First-principles data

ThO [Fm-3m, no. 225] | r2SCAN | M_tot per f.u.: 0.00 μB
SrCaCu2Cl8 [I422] | vdW-DF2 (remark: another spin order may be lower) | M_tot per f.u.: 1.94 μB
Dy2Ni12As7 [P-6] | r2SCAN (remark: 4f moments left out) | M_tot per f.u.: 0.00 μB
Ga2GeO5 [Pnnm, no. 58] | HSE06 | M_tot per f.u.: 0.00 μB
LaAcCuO4 [I4mm, no. 107] | r2SCAN+U | M_tot per f.u.: 0.00 μB
CsBaFe2O3N [P-1, no. 2] | r2SCAN | M_tot per f.u.: 0.00 μB
Ag7MnF12 [P-1, no. 2] | r2SCAN+U | M_tot per f.u.: 2.0 μB
SbOF3 [Cmc21] | HSE06+D3 | M_tot per f.u.: 0.00 μB
Zn3Ni2Al3S8 [P-4, no. 81] | r2SCAN (remark: the magnetic order is undecided) | M_tot per f.u.: 1.00 μB
L12 Fe3Pt [Pm-3m] | PBEsol | M_tot per f.u.: 8.14 μB
Li2NiGaF7 [Ima2] | PBE+U | M_tot per f.u.: 0.00 μB
CoNi2Cd [P4/mmm, no. 123] | PBEsol+SOC (remark: another spin order may be lower) | M_tot per f.u.: 2.63 μB
Ta2CrGe3C6 [P3m1] | PBEsol (remark: another spin order may be lower) | M_tot per f.u.: 1.57 μB
gillespite I (BaFeSi4O10) | HSE06+D3 (remark: D3 may have made this false; in its own antiferromagnetic order) | M_tot per f.u.: 0.00 μB
PdNi2Zn [P4/mmm, no. 123] | BLYP (remark: another spin order may be lower) | M_tot per f.u.: 1.17 μB
ZnCN2 [I-42d, no. 122] | HSE06 | M_tot per f.u.: 0.00 μB
CuSb6O8(SO4)2 [P-1, no. 2] | r2SCAN+rVV10 | M_tot per f.u.: 0.00 μB
gamma-Ca2SiO4 [Pnma, no. 62] | r2SCAN | M_tot per f.u.: 0.00 μB
CeZnCd [P-62m, no. 189] | r2SCAN (remark: doubtful; another spin order may be lower) | M_tot per f.u.: 1.07 μB
Cs4K2Ni2O7 [C2/m, no. 12] | r2SCAN+rVV10 | M_tot per f.u.: 0.00 μB
Fe4ZnB4 [P-4m2, no. 115] | r2SCAN | M_tot per f.u.: 8.12 μB
CsNbN2 [I-42d, no. 122] | r2SCAN | M_tot per f.u.: 0.00 μB
FeCoNi2 [F-43m, no. 216] | r2SCAN | M_tot per f.u.: 6.1 μB
InGa3Sb3As [Pmn21] | HSE06 | M_tot per f.u.: 0.00 μB
MnTl2SiPo4 [I-42m, no. 121] | r2SCAN+rVV10 | M_tot per f.u.: 0.00 μB
SrCaNi4F12 [C2/m, no. 12] | LDA+U (remark: another spin order may be lower) | M_tot per f.u.: 8.00 μB
Ti6Cd2C [Fm-3m, no. 225] | BEEF-vdW (remark: another spin order may be lower) | M_tot per f.u.: 1.78 μB
CsCuFeF6 [P2_1, no. 4] | r2SCAN+rVV10 | M_tot per f.u.: 0.00 μB
TbMg4O(BO3)3 [Cm, no. 8] | r2SCAN (remark: 4f moments left out) | M_tot per f.u.: 0.00 μB
Fe3AlO6 [R3, no. 146] | PBE | M_tot per f.u.: 5.0 μB
LaOsGe [P4/nmm, no. 129] | r2SCAN | M_tot per f.u.: 0.00 μB
half-Heusler ErNiBi | HSEsol (remark: other calculations of this phase find no net moment) | M_tot per f.u.: 3.00 μB